Calculated properties

* AgInCl4 in C2/m: PBE+D3(BJ) volume of the unit cell 300.9 Å³, number of formula units Z 2
* TlCuAgInCl6 in R3: LDA unit cell volume (hexagonal axes, Z = 3) 744.9 Å³
* InH2F in P4/mmm: GGA-PBEsol unit cell volume 60.57 Å³, number of formula units Z 1
* In4AlGaP3As3 in Cm: LDA conventional cell volume 592.3 Å³, number of atoms in the cell 24, volume per atom 24.68 Å³
* K2Zr(BO3)2 in R-3m: HSE unit cell volume (hexagonal axes, 33 atoms) 431.0 Å³
* TiMo2Cu in F-43m: MS1 cell volume V (Z = 4) 236.5 Å³, volume per atom 14.78 Å³
* FrLi2P in Pmmn: GGA-PBEsol volume of the conventional unit cell 198.4 Å³, number of atoms in the cell 8
* SrNiGe2 in R-3m: r²SCAN cell volume (hexagonal axes, 12 atoms) 242.5 Å³, volume per atom 20.21 Å³
* rubidium iron molybdate (RbFeMo2O8) in P-3m1: rev-vdW-DF2 cell volume 209.8 Å³, number of formula units Z 1
* VCo in P4/nmm: GGA-PBEsol conventional cell volume (Z = 2) 45.98 Å³, volume per atom 11.50 Å³
* GaScAl2O6 in R3: GGA-PBE unit cell volume (hexagonal axes, 30 atoms) 296.1 Å³, volume per atom 9.870 Å³
* LaAgBi2 in P4/nmm: r²SCAN+rVV10 volume of the conventional unit cell 224.6 Å³, number of formula units Z 2, volume per atom 28.08 Å³
* BiGaO3 in R3c: GGA-PBEsol conventional cell volume (hexagonal axes, 30 atoms) 361.5 Å³
* CaLaPd2Pb2 in P-3m1: HSE unit cell volume (6 atoms) 146.2 Å³
* Ti2TaNi3Ge3 in Amm2: GGA-PBEsol conventional cell volume 245.4 Å³, number of formula units Z 2
* GaAlO3 in R-3: GGA-PBEsol conventional cell volume (hexagonal axes) 274.2 Å³, number of formula units Z 6, volume per atom 9.139 Å³
* AlB2-type zirconium diboride: LDA unit-cell volume (Z = 1) 29.59 Å³, volume per atom 9.862 Å³
* Pd3In in Pm-3m: rev-vdW-DF2 unit cell volume (Z = 1) 65.24 Å³
* Hf3RuCd2 in P4/mmm: GGA-PBEsol unit cell volume 115.0 Å³, number of formula units Z 1
* hafnium(IV) nitride (Hf3N4) in C2/m: mBEEF cell volume V (Z = 2) 180.0 Å³
* RaIrF6 in R-3: r²SCAN unit cell volume (hexagonal axes) 362.6 Å³, number of formula units Z 3
* Sb3Al2P3As2 in Imm2: LDA cell volume V 503.7 Å³, number of formula units Z 2
* Sr2ZnAsBi in Cmc2_1: WC unit-cell volume (20 atoms) 602.9 Å³
* zinc blende mercury selenide: GGA-PBEsol unit-cell volume 232.1 Å³, number of atoms in the cell 8
* TiIr2 in Cmmm: OFR2 conventional cell volume 172.8 Å³, number of atoms in the cell 12
* GaAlNSb in Pmm2: MS2 volume of the unit cell 72.77 Å³, number of atoms in the cell 4
* double perovskite Ba2MnMoO6 in Fm-3m: PBE+U volume of the conventional unit cell (40 atoms) 566.0 Å³
* Hg2WMoN4 in P-6m2: GGA-PBEsol cell volume V 100.3 Å³, number of formula units Z 1
* LaAu2Si2 in I4/mmm: PET-OMat-S (machine-learned potential) volume of the conventional unit cell 197.9 Å³, number of formula units Z 2, volume per atom 19.79 Å³
* Ag15HgMoO4(AsO4)(SO4)2Te4 in P1: r²SCAN unit-cell volume 686.8 Å³, number of formula units Z 1
* LiFeO3 in R-3: r²SCAN unit cell volume (hexagonal axes) 277.3 Å³, number of atoms in the cell 30
* YPt5 in Cm: PET-OMat-S (machine-learned potential) volume of the conventional unit cell (Z = 2) 211.9 Å³